crystal; symmetry; functional; result
Ti2Pd2GaBi; I-42d; DFT-r2SCAN; "1D u_rms(Ti) at 0 K 0.043 Å; 1D u_rms(Pd) at 0 K 0.036 Å; 1D u_rms(Ga) at 0 K 0.042 Å; 1D u_rms(Bi) at 0 K 0.030 Å"
CuAuIn2Te4; I-42m; r²SCAN+rVV10; "1D u_rms(Cu) at 0 K 0.054 Å; 1D u_rms(Au) at 0 K 0.051 Å; 1D u_rms(In) at 0 K 0.044 Å; 1D u_rms(Te) at 0 K 0.041 Å"
Li6GeBr8; Fm-3m; DFT-r2SCAN; "1D u_rms(Li) at 0 K 0.118 Å; 1D u_rms(Ge) at 0 K 0.051 Å; 1D u_rms(Br) at 0 K 0.052 Å"
InGa3As4; P-43m; r²SCAN+rVV10; "1D u_rms(In) at 0 K 0.040 Å; 1D u_rms(Ga) at 0 K 0.044 Å; 1D u_rms(As) at 0 K 0.041 Å"
Al2CS; P-4m2; DFT-r2SCAN; "1D u_rms(Al) at 0 K 0.047 Å; 1D u_rms(C) at 0 K 0.053 Å; 1D u_rms(S) at 0 K 0.046 Å"
Li6Sr3Nb2O11; Pmma; DFT-r2SCAN; "1D u_rms(Li) at 0 K 0.084 Å; 1D u_rms(Sr) at 0 K 0.039 Å; 1D u_rms(Nb) at 0 K 0.033 Å; 1D u_rms(O) at 0 K 0.058 Å"
C2HK5N4; P4/ncc; r²SCAN+rVV10; "1D u_rms(K) at 0 K 0.063 Å; 1D u_rms(C) at 0 K 0.064 Å; 1D u_rms(N) at 0 K 0.076 Å; 1D u_rms(H) at 0 K 0.164 Å"
Gd3GaO6; Cmc21; DFT-r2SCAN; "1D u_rms(Gd) at 0 K 0.030 Å; 1D u_rms(Ga) at 0 K 0.037 Å; 1D u_rms(O) at 0 K 0.055 Å"